Calculated properties

Within WC, LaNiBi [P63/mmc] is found to have a density of states within about 0.2 eV of the Fermi energy of 0.530 states/eV per atom.
Hf4C3O [Cmmm] was studied in rMS-RPBEl, where its density of states within about 0.2 eV of the Fermi energy equals 0.217 states/eV per atom.
Within DFT-LDA, Cu4BP [P4/mmm] is found to have a density of states within about 0.2 eV of the Fermi energy of 0.393 states/eV per atom.
La3Ag [P4/mmm] was studied in DFT (PBEsol), where its density of states within about 0.2 eV of the Fermi energy equals 1.281 states/eV per atom, its avg. Fermi velocity v_F equals 3.250 10⁵ m/s, its G_H equals 17.87 GPa, its Hill-averaged Young's modulus equals 45.66 GPa, its C11 equals 56.02 GPa and its C12 equals 20.54 GPa.
Within DFT (PBEsol), a (110)-oriented film of Ta4VMo (thickness ~9 Å, Cr replacing the outermost V atoms) is found to have a density of states within about 0.2 eV of the Fermi energy of 0.971 states/eV per atom.
Within r2SCAN meta-GGA, Y2Ni3AlGe4 [P-4m2] (remark: doubtful) is found to have a density of states within about 0.2 eV of the Fermi energy of 0.301 states/eV per atom.
LaBiRuAlO6 [R3] (at 12 GPa) was studied in WC, where its density of states within about 0.2 eV of the Fermi energy equals 0.450 states/eV per atom, its degree of spin polarisation around E_F equals -69.55 % and its largest local magnetic moment (spin contribution) equals 0.574 μ_B.
ScHfMo4 [F-43m] was studied in DFT (PBEsol), where its density of states within about 0.2 eV of the Fermi energy equals 0.734 states/eV per atom, its G_H equals 63.56 GPa, its Hill-averaged Young's modulus equals 171.7 GPa, its C11 equals 260.1 GPa, its C12 equals 157.5 GPa and its C44 equals 73.37 GPa.
Within DFT (PBEsol), GePb3C3Sn [R3m] is found to have a density of states within about 0.2 eV of the Fermi energy of 0.405 states/eV per atom, a C11 of 127.5 GPa, a C12 of 51.13 GPa, a C13 of 51.31 GPa, a C33 of 76.94 GPa and a C44 of 0.20 GPa.
GeSn6C [P3m1] (biaxial ε_∥ = +2.4%, (0001) plane) was studied in AM05, where its density of states within about 0.2 eV of the Fermi energy equals 0.326 states/eV per atom.
Within DFT (PBEsol), Zn4Cu [I4/mmm] is found to have a density of states within about 0.2 eV of the Fermi energy of 0.265 states/eV per atom.
Within r2SCAN+rVV10, the (010) surface of TiTe [Pnma] (11.0 Å thick film) is found to have a density of states within about 0.2 eV of the Fermi energy of 0.630 states/eV per atom.
ScPt [Pm-3m] (on the lattice of ScNi) was studied in DFT-LDA, where its density of states within about 0.2 eV of the Fermi energy equals 0.595 states/eV per atom and its avg. Fermi velocity v_F equals 7.440 10⁵ m/s.
Within DFT (PBEsol), AlNb3 [Immm] is found to have a density of states within about 0.2 eV of the Fermi energy of 0.999 states/eV per atom and an avg. Fermi velocity v_F of 3.267 10⁵ m/s.
Within mBEEF, RhP [Cmcm] is found to have a density of states within about 0.2 eV of the Fermi energy of 0.532 states/eV per atom and an avg. Fermi velocity v_F of 3.926 10⁵ m/s.
Within DFT-LDA, Y2Ru2Zn [Immm] (under +2.4% shear between [010] and [100]) is found to have a density of states within about 0.2 eV of the Fermi energy of 0.804 states/eV per atom, a strain energy of 1.524 meV per atom and a shear stress τ of 1.115 GPa.
Ti3Ge [Pm-3n] was studied in DFT (PBEsol), where its density of states within about 0.2 eV of the Fermi energy equals 1.481 states/eV per atom, its G_H equals 59.09 GPa, its Hill-averaged Young's modulus equals 154.7 GPa, its C11 equals 235.9 GPa, its C12 equals 84.75 GPa and its C44 equals 50.07 GPa.
Sc2PN [R-3m] was studied in DFT-LDA, where its density of states within about 0.2 eV of the Fermi energy equals 0.183 states/eV per atom, its avg. Fermi velocity v_F equals 5.975 10⁵ m/s, its isotropically averaged Drude plasma energy equals 3.819 eV, its Drude ħω_p (ab-plane component) equals 4.264 eV, its free-carrier plasma energy in the c direction equals 2.718 eV and its product of resistivity and electron mean free path, averaged over directions equals 21.58 10⁻¹⁶ Ω m².
alpha-Sn ((110) in-plane biaxial strain of +1%, no out-of-plane cell relaxation) was studied in mBEEF, where its density of states within about 0.2 eV of the Fermi energy equals 0.054 states/eV per atom, its strain energy equals 1.739 meV per atom and its average of the two in-plane principal stresses (tension taken as positive) equals 0.787 GPa.
Within DFT (PBEsol), Nb2CoCu [I4/mmm] is found to have a density of states within about 0.2 eV of the Fermi energy of 0.892 states/eV per atom, a G_H of 47.13 GPa, a Hill-averaged Young's modulus of 130.9 GPa, a C11 of 227.4 GPa, a C12 of 216.3 GPa and a C13 of 153.8 GPa.
Within HSE06 hybrid DFT, the (10-10) surface of Mg3La3Ir2Au [P-62m] (13.1 Å thick film) is found to have a density of states within about 0.2 eV of the Fermi energy of 0.478 states/eV per atom.
Within HSE06 hybrid DFT, Nb2Ta2CN3 [P3m1] is found to have a density of states within about 0.2 eV of the Fermi energy of 0.352 states/eV per atom.
CoPdSi4 [R-3m] was studied in HSEsol+SOC, where its density of states within about 0.2 eV of the Fermi energy equals 0.147 states/eV per atom.
Within HSE06 hybrid DFT, NbMoMgC [P-3m1] (at the lattice parameters of NbMoInC) is found to have a density of states within about 0.2 eV of the Fermi energy of 0.492 states/eV per atom.
Zr2PdAl3 [R-3m] was studied in r2SCAN meta-GGA, where its density of states within about 0.2 eV of the Fermi energy equals 0.884 states/eV per atom, its isotropically averaged Drude plasma energy equals 3.360 eV, its Drude ħω_p (ab-plane component) equals 3.082 eV, its free-carrier plasma energy in the c direction equals 3.855 eV, its product of resistivity and electron mean free path, averaged over directions equals 17.20 10⁻¹⁶ Ω m² and its c-axis resistivity–mean free path product equals 11.90 10⁻¹⁶ Ω m².
SrAu4Sb [F-43m] was studied in HSE06 hybrid DFT, where its density of states within about 0.2 eV of the Fermi energy equals 0.328 states/eV per atom.
The (11-20) surface of SrNiAl2 [R3m] (4.2 Å thick film) was studied in r2SCAN meta-GGA (remark: doubtful), where its density of states within about 0.2 eV of the Fermi energy equals 0.828 states/eV per atom.
Within DFT-LDA, PtVMoS6 [Cm] (under an applied pressure of 2 GPa) is found to have a density of states within about 0.2 eV of the Fermi energy of 0.334 states/eV per atom.
Within LAK, LaFeSi3 [I4mm] is found to have a density of states within about 0.2 eV of the Fermi energy of 0.474 states/eV per atom.
Within DFT-LDA, HfTiCSi [Pm] (biaxial ε_∥ = +3%, (100) plane) is found to have a density of states within about 0.2 eV of the Fermi energy of 0.409 states/eV per atom.
Within HSE06 hybrid DFT, LaCd2SnGe [I4mm] is found to have a density of states within about 0.2 eV of the Fermi energy of 0.289 states/eV per atom.
The (100) surface of MgMnCu2S4 [I-42m] (13.3 Å thick film) was studied in DFT (PBEsol), where its density of states within about 0.2 eV of the Fermi energy equals 0.283 states/eV per atom, its degree of spin polarisation around E_F equals 98.09 % and its largest local magnetic moment (spin contribution) equals 3.460 μ_B.